* SrCa2Mg2 in P21/m: r2SCAN 11 component of the elastic stiffness tensor in Voigt notation 30.3 GPa, 12 component of the elastic stiffness tensor in Voigt notation 14.8 GPa, 13 component of the elastic stiffness tensor in Voigt notation 20.0 GPa, 22 component of the elastic stiffness tensor in Voigt notation 41.9 GPa, 23 component of the elastic stiffness tensor in Voigt notation 6.7 GPa, 33 component of the elastic stiffness tensor in Voigt notation 38.6 GPa
* HgCd₃SeTe₃ in P3m1, trigonal: PBEsol C44 11.50 GPa, Hill-averaged Poisson ratio 0.359, aggregate compressional wave velocity V_P 3.101 km s⁻¹, aggregate shear-wave velocity V_S 1.456 km s⁻¹, elastic Debye temperature θ_D 152.5 K
* ScSbO4 in Cmmm: r2SCAN distance to the convex hull 0.0 meV atom⁻¹, energy of cohesion 5.54 eV/atom, mass density 5.38 g/cm^3, formation energy with SOC -2.547 eV/atom
* LaNiGa5 in P4/mmm: HSE03 wavenumber of the lowest-lying optical phonon at the Brillouin zone centre (negative if imaginary) 47.08 1/cm
* SrTi2Pt2 in I4/mmm: r2SCAN bare intraband plasma frequency ħω_p 3.25 eV, minimum principal-axis bare plasma energy ħω_p,min 2.65 eV, energy of the lowest plasmon mode 11.75 eV, solar absorptance of an opaque sample 50 %, visible light transmittance of a 10 nm film 32 %, width of the hyperbolic frequency range 0.00 eV
* GaV₄Te₈ in F4̄3m, cubic: HSE06 calculated band gap in one spin channel 0.73 eV
* C₃H₅F₆FeN₄O₃P in P1̄, triclinic: r²SCAN+rVV10 splitting of the top two valence bands 0.00 eV
* RbTbTe₂ in R3̄m, rhombohedral: r2SCAN E_f -1.7 eV/atom
* La₂Ni₃CuGa₄ in P4̄m2, tetragonal: r2SCAN nearest-neighbour Ni–Ga distance 2.41 angstrom, nearest-neighbour Cu–Ga distance 2.44 angstrom, nearest-neighbour La–Ni distance 3.21 angstrom
* Ta₂FePdSn₂ in I4̄2d, tetragonal: r2SCAN static dielectric constant ε_0 33
* Sr₃Si₅ in P6̄2m, hexagonal: PBEsol wavenumber of the lowest-lying optical phonon at the Brillouin zone centre (negative if imaginary) 108.4 1/cm, phonon-limited basal-plane resistivity at 300 K 89.39 micro-ohm cm, phonon-limited electrical resistivity ρ_c at 300 K 93.20 micro-ohm cm, electron-phonon interaction constant lambda 0.541, electron mean free path (EMFP) at 300 K 4.236 nm
* Ag₃Sb₄Te₈ in C2/m, monoclinic: r²SCAN+rVV10 plasma energy 2.86 eV, Fermi velocity v_F (rms) 4.48 ×10⁵ m/s, resistivity–mean free path product (ρλ) 29.5 ×10⁻¹⁶ Ω m², minimum plasma energy ħω_p 2.59 eV, largest principal value of ω_p 3.21 eV, figure of merit ρλ along the optimal transport axis 24.1 ×10⁻¹⁶ Ω m²
* Sr₂CuF₆ in Cmce, orthorhombic: r2SCAN net magnetization 0.087 T
* FrRb₂Ag₃As₂ in R3̄m, rhombohedral: r²SCAN+rVV10 shifted to the HSE06 gap calculated optical absorption onset relative to E_g 0.06 eV, E_onset (direct absorption, α = 10/μm) 2.38 eV, α at 589 nm (direct transitions only) 4.3 per μm, ideal PCE at 0.5 μm absorber thickness (direct transitions only) 24.9 %
* ScZr₂TiCo₂ in Ibam, orthorhombic: r2SCAN interband ε_2 at 0.5 eV 57, interband ε_2 at 0.75 eV 24, interband ε_2 at 1 eV 13, interband ε_2 at 1.25 eV 18, interband ε_2 at 1.5 eV 22, interband ε_2 at 2 eV 26
* SnGe₄Te₅ in C2/m, monoclinic: r2SCAN volume 28 A^3/atom
* Sc₃Au₄ in I4/mmm, tetragonal: r2SCAN mean atoms-in-molecules (AIM) charge on Sc 1.51 e, mean atoms-in-molecules (AIM) charge on Au -1.13 e
* CaPdCd₂ in Pnma, orthorhombic: r2SCAN mean atoms-in-molecules (AIM) charge on Ca 1.38 e, mean atoms-in-molecules (AIM) charge on Pd -1.00 e, mean atoms-in-molecules (AIM) charge on Cd -0.19 e
* Pb₃CdSSe₃ in Imm2, orthorhombic: mTASK hole eff. mass (directional harmonic avg.) 0.255 m_e
* NbRh₂Cu in P4/mmm, tetragonal: r2SCAN E_f -0.4 eV/atom
* Ta₆NbW₂ in C2/m, monoclinic: r2SCAN 11 component of the elastic stiffness tensor in Voigt notation 321 GPa, 12 component of the elastic stiffness tensor in Voigt notation 169 GPa, 13 component of the elastic stiffness tensor in Voigt notation 165 GPa, 22 component of the elastic stiffness tensor in Voigt notation 321 GPa, 23 component of the elastic stiffness tensor in Voigt notation 167 GPa, 33 component of the elastic stiffness tensor in Voigt notation 315 GPa
* Cu₂CdSiTe₂S₂ in C2, monoclinic: HSE06 a-axis lattice thermal conductivity at 300 K (BTE, HSE06) 3.18 W m⁻¹ K⁻¹, lattice thermal conductivity along the b axis at 300 K from the Boltzmann transport equation with HSE06 3.63 W m⁻¹ K⁻¹, lattice thermal cond. κ_latt ∥ c (T = 300 K, HSE06, Boltzmann eq.) 3.64 W m⁻¹ K⁻¹, mean free path above which phonons carry half of the heat at 300 K (Boltzmann transport, HSE06) 123.1 nm, isotropic average of κ_l at 300 K in the absence of isotopic disorder (HSE06 Boltzmann transport calculation) 3.49 W m⁻¹ K⁻¹, relative weight of the four-phonon channel in the scattering of phonons that carry heat, from HSE06-based Boltzmann transport at 300 K 13.7 %
* SmTbS₃ in Pnma, orthorhombic: r2SCAN average electron effective mass 0.39 m_e
* Ni₈ZnSi₂ in Immm, orthorhombic: r2SCAN bare intraband plasma frequency ħω_p 3.60 eV, minimum principal-axis bare plasma energy ħω_p,min 3.08 eV, energy of the lowest plasmon mode 17.36 eV, negative of the ratio of the real to the imaginary part of the permittivity at 633 nm 0.59, solar absorptance of an opaque sample 35 %, visible light transmittance of a 10 nm film 27 %